* PdCuP2O7 in C2, #5: r2SCAN shifted to the HSE06 gap principal refractive index at 589 nm (27° from a) 1.66, refractive index n for 589 nm light polarised at 49° to the c axis 1.99, nb(589 nm) 2.01
* RhRb2Se2 in Immm, #71: r2SCAN+rVV10 shifted to the HSE06 gap na(589 nm) 0.22, nb(589 nm) 2.55, refractive index at 589 nm for light polarized along c 2.03
* MgAg2SiSe3S in Cm, #8: r2SCAN shifted to the HSE06 gap principal refractive index at 589 nm (14° from a) 2.58, nb(589 nm) 2.66, refractive index n for 589 nm light polarised at 48° to the c axis 2.69
* C13H13N in P21, #4: r2SCAN+rVV10 shifted to the HSE06 gap principal refractive index at 589 nm (30° from a) 1.62, nb(589 nm) 1.90, refractive index n for 589 nm light polarised at 41° to the c axis 2.17
* Bi2Na2KRb3 in P3m1, #156: r2SCAN+rVV10 shifted to the HSE06 gap ordinary-ray index of refraction at a wavelength of 589 nm 3.24, refractive index at 589 nm for light polarized along c 3.21
* HfCoTlS3 in P21/m, #11: r2SCAN shifted to the HSE06 gap principal refractive index at 589 nm (5° from a) 2.96, RI at 589 nm (close to the ab-plane normal) 3.11, nb(589 nm) 3.31
* Lu2PbS4 in Pnma, #62: r2SCAN shifted to the HSE06 gap + spin-orbit coupling na(589 nm) 2.93, nb(589 nm) 2.93, refractive index at 589 nm for light polarized along c 2.94
* SnPb2BaBr8 in P2/m, #10: r2SCAN shifted to the HSE06 gap + spin-orbit coupling refractive index n for 589 nm light polarised at 17° to the c axis 2.29, nb(589 nm) 2.29, principal refractive index at 589 nm (17° from a) 2.34
* Ga2TlNaTe4 in I422, #97: r2SCAN+rVV10 shifted to the HSE06 gap ordinary-ray index of refraction at a wavelength of 589 nm 3.83, refractive index at 589 nm for light polarized along c 4.08
* VSeBr in C2/m, #12: r2SCAN+rVV10 shifted to the HSE06 gap refractive index at 589 nm normal to the bc plane 2.52, nb(589 nm) 3.14, refractive index at 589 nm for light polarized along c 3.48
* PdRuBr6 in C2/m: r2SCAN+rVV10 shifted to the HSE06 gap RI at 589 nm (vibration direction 35° from b) 2.85, principal refractive index at 589 nm (51° from a) 3.11, refractive index n for 589 nm light polarised at 28° to the c axis 3.44
* Cu3TeS3F in R3m, #160: r2SCAN shifted to the HSE06 gap ordinary-ray index of refraction at a wavelength of 589 nm 4.24, refractive index at 589 nm for light polarized along c 2.88